Calculated properties

Within r2SCAN, V3MoP4 [P-6m2] is found to have an energy of formation of -0.84 eV/atom.